Simulation summary

Calculations on Pt4Cu5 (I4/mmm) with DFT-r2SCAN yield a volume of the conventional unit cell (Z = 2) of 238.5 Å³.
With SCAN+rVV10, we obtain for SnGe2SeTe2 (P3m1) a volume of the conventional unit cell of 161.1 Å³, a number of atoms in the cell of 6 and a volume per atom of 26.85 Å³.
Calculations on MoSi2-type Au2Al (I4/mmm) with EAM (force field) yield a volume of the conventional unit cell (Z = 2) of 104.2 Å³ and a volume per atom of 17.37 Å³.
Calculations on Ti2HfCN2 (I4/mmm) with DFT-PBEsol yield a volume of the conventional unit cell (12 atoms) of 124.3 Å³.
With DFT-r2SCAN, we obtain for TiMo2Si3C6 (P3m1) a volume of the conventional unit cell of 138.8 Å³ and a number of atoms in the cell of 12.
With DFT-r2SCAN, we obtain for V7Rh (I4/mmm) a volume of the conventional unit cell of 211.4 Å³, a number of atoms in the cell of 16 and a volume per atom of 13.22 Å³.
Calculations on potassium dicyanamide (C2/m) with HSE06+D3 yield a volume of the conventional unit cell of 313.4 Å³, a number of atoms in the cell of 24 and a volume per atom of 13.06 Å³.
With DFT-r2SCAN, we obtain for Ca2LaSbO6 (P2_1/c) a volume of the conventional unit cell of 280.7 Å³ and a number of formula units Z of 2.